First-principles data

Pd5BiSe2 (I4/mmm) by DFT-r2SCAN → total magnetic moment per formula unit 0.00 μB
LiMn₂GaN (P4/mmm, no. 123) by DFT-r2SCAN → total magnetic moment 0.00 μB/formula unit
Ge₂TaSe₄ (C2/m, no. 12) by r²SCAN+rVV10 → total spin moment 0.00 μB/formula unit
M-fergusonite terbium niobate by DFT-r2SCAN (remark: other calculations of this phase find no net moment) → magnetic moment 6.0 μB per formula unit
La8Cu8MnO17 (P3m1) by r²SCAN+U → total magnetic moment 0.00 μB per formula unit
Cu₃WO₆ (Pa3̄, no. 205) by DFT-r2SCAN → net magnetisation per formula unit 0.00 μ_B
BaPuV₂O₈ (C2/m, no. 12) by r²SCAN+U → magnetic moment 4.00 μB per formula unit
Ta₃Fe₂Si₃C (P6₃/mcm, no. 193) by DFT-PBE → net moment 0.00 μB/formula unit
YMnNi (Pnma) by DFT-PBE → magnetic moment 3.69 μB/formula unit
NbMnCoTl (F4̄3m, no. 216) by DFT-PBE (remark: not the ground state) → magnetic moment 3.48 μB/formula unit
Na₂MnRhF₇ (Imma, no. 74) by PBE+U → total magnetic moment 0.00 μB per formula unit
Zn₁₆Hf₇ZrO₃₂ (C2/m, no. 12) by r²SCANh → total magnetic moment 0.00 μB per formula unit
Cd₂ZnBr₆ (Cm, no. 8) by r²SCAN+rVV10 → magnetic moment 0.00 μB/formula unit
Pb₂Cu₂O₇ (Fd3̄m, no. 227) by r²SCAN+U → total spin moment per formula unit 0.00 μB
chromium niobate (P4̄2₁m, no. 113) by r²SCAN+U → total spin moment 0.00 μB per formula unit
Cs₂IrClBr₅ (I4mm, no. 107) by DFT-HSE06 (remark: another spin order may be lower) → total spin moment per formula unit 1.00 μB